| formula | space group | system | method | remark | γ_surf [J m-2] |
|---|---|---|---|---|---|
| Ti2ZnN | Cmcm | (001) surface, thickness t = 6.2 Å | rVV10 | doubtful: it includes the strain energy of another functional's geometry | 1.8 |